DFT results

At the r²SCAN+U+rVV10 level, Mo2Br8Cl (C2/m) shows an energy above hull of 175 meV/atom and a density of 3.88 g/cm³.